Boltzmann equation in r²SCAN+rVV10 gives SnRb₄CsP₃ (#14) an off-diagonal share of the phonon thermal conductivity at room temperature (r2SCAN including dispersion interactions) of 33 %, a ratio of maximum to minimum directional lattice thermal conductivity at room temperature from the Boltzmann transport equation with the r2SCAN functional of 1.20, a κ_lat along the lowest-conductivity axis (T = 300 K, BTE, r²SCAN) of 0.43 W m-1 K-1, a mean relative phonon linewidth at room temperature (dispersion-corrected r2SCAN) of 4.1 % and an average κ_L at room temperature (BTE, r2SCAN) of 0.46 W m-1 K-1.